Simulation summary

r2SCAN shifted to the HSE06 gap predicts that F4 Li1 O1 V1 (P21/c) has a refractive index at long wavelengths of 1.71, an electronic permittivity of 2.94, a refractive index at 589 nm of 1.75, a birefringence at long wavelengths of 0.121, a birefringence at 589 nm of 0.130 and a Abbe number of 33. rVV10 predicts that HfV2S2Se4 (P3m1) has a lowest optical phonon at the zone centre (negative if imaginary) of 22.33 cm⁻¹. HSEsol predicts that the (110) surface of ordered In0.5Ga0.5S0.5Se0.5 (Pmn21) (thickness t = 11.8 Å) (remark: doubtful: it includes the strain energy of another functional's geometry) has a surface energy of 0.34 J/m2. r²SCAN gives Bi1 Eu1 O6 Ra2 (R-3) (remark: One compound that might be among its lowest competing phases, Ra3Eu4O9 (structure by analogy, space group R3, with 16 atoms in its primitive cell), went uncalculated, so the energy above the hull may be too low) an energy above hull of 0.0 meV/atom. r²SCAN gives Pd5 Sn1 Y6 (Cmmm) a unscreened plasma energy of free electrons of 3.75 eV, a least unscreened plasma energy over polarisations of 3.62 eV, a lowest plasmon of 11.27 eV, a plasmonic quality −ε1/ε2 at 633 nm of 0.26, a sunlight absorbed by an opaque piece of 42 % and a daylight through a 10 nm film of 47 %. LDA predicts that Nb1 Si2 Ti3 (Fmm2) (same cell size and shape as ZrTi3Si2) has a density of states within about 0.2 eV of the Fermi level of 0.624 states/eV per atom. r²SCAN predicts that La2FeRu3 (R-3m) has an elastic constant (C11) of 135 GPa, an elastic constant (C12) of 136 GPa, an elastic constant (C13) of 106 GPa, an elastic constant (C33) of 177 GPa, an elastic constant (C44) of 14.7 GPa and an elastic constant (C14) of 1.2 GPa. r²SCAN predicts that La on Hf's site next to Ta on Hf's site in HfZrO4 (Pc) (an ordered alloy) (remark: some electrons of La_Hf–Ta_Hf(-3) may be the host's own) has a binding energy (positive if they attract) (La_Hf(-1) + Ta_Hf(-2) → La_Hf–Ta_Hf(-3)) of 0.05 eV. r²SCAN gives the (10-10) surface of yttrium oxycyanamide (P-3m1) (outermost layer half a layer of CN2, subsurface YO) a filled surface states above valence top of 0.50 eV, an empty surface states below conduction bottom of 0.63 eV and a tensile surface stress averaged over directions of -0.2 N/m. r²SCAN predicts that Ga2 Zr1 (Cmmm) has a mean interband ε2 from 800 to 2500 nm of 31. r2SCAN+rVV10 gives C4H18B12 (C2/c) a bulk modulus of 9 GPa. r2SCAN+U predicts that Cs2Ni3F8 (C2/m) has a density of 4.43 g/cm³ and an energy above competing phases of 50 meV/atom. r2SCAN+D3(BJ) predicts that ordered InP0.5As0.5 (R-3m) (remark: doubtful: it includes the strain energy of another functional's geometry) has a formation energy of -0.21 eV/atom. r²SCAN gives Bi1 In1 O4 (P2/c) an elastic constant (C11) of 215 GPa, an elastic constant (C12) of 125 GPa, an elastic constant (C13) of 129 GPa, an elastic constant (C22) of 199 GPa, an elastic constant (C23) of 83.1 GPa and an elastic constant (C33) of 241 GPa. r2SCAN with spin–orbit coupling gives conduction-band electrons in Ir1 Si1 Te1 (P21/c) (remark: The undoped crystal's own electrons and holes change the coefficient by 10 μV/K or more up to 10¹⁸ per cm³ at 900 K, and the second set's often at heavier doping and lower temperature too. Those values hang on the gap, and on giving electrons and holes the same relaxation time. r2SCAN usually makes a gap too narrow. HSE06 gives these bands a gap of 1.51 eV) a highest power factor over relaxation time (300 K) of 25 ×10¹⁰ W/(m K² s), a highest power factor over relaxation time (600 K) of 53 ×10¹⁰ W/(m K² s) and a highest power factor over relaxation time (900 K) of 66 ×10¹⁰ W/(m K² s). r²SCAN predicts that Ge1 Sc1 Sm1 (I4/mmm) has a formation energy of -0.85 eV/atom.